Formula; Space group; Functional; Result
KRbAl2Ge2O8; P3; GGA-PBEsol; "unit-cell volume 222.3 Å³; number of formula units Z 1"
Zn3CoS4; I-42m, no. 121; r²SCAN; unit-cell volume (Z = 2) 309.0 Å³
Sc2CoZn; P4/mmm; r²SCAN; unit-cell volume (Z = 1) 68.52 Å³
Al4TiGeO10; Amm2, no. 38; MACE-MPA-0 (machine-learned potential); "unit-cell volume (32 atoms) 330.6 Å³; volume per atom 10.33 Å³"
SrIr3; R-3m, no. 166; r²SCAN; unit-cell volume (hexagonal axes, Z = 9) 669.6 Å³
HfSiO; P4/nmm, no. 129; PET-OMAD-S (machine-learned potential); "unit-cell volume 76.55 Å³; number of formula units Z 2"
NaFeSe2; P1, no. 1; r2SCAN+rVV10; "unit-cell volume 383.8 Å³; number of atoms in the cell 16; volume per atom 23.99 Å³"
Ra5AmO6; C2/m, no. 12; r²SCAN; "unit-cell volume 528.0 Å³; number of atoms in the cell 24"
FeCoCu2Be3; Cmcm; r²SCAN; unit-cell volume (Z = 4) 264.9 Å³
aluminum chloride (AlCl3); C2/m, no. 12; optB86b-vdW; "unit-cell volume 354.7 Å³; number of atoms in the cell 16"
Na2In2GeS6; Cc, no. 9; HSEsol; "unit-cell volume 1106 Å³; number of formula units Z 4"
Hf6AlSiC4; P-6m2; GGA-PBEsol; "unit-cell volume (Z = 1) 176.3 Å³; volume per atom 14.69 Å³"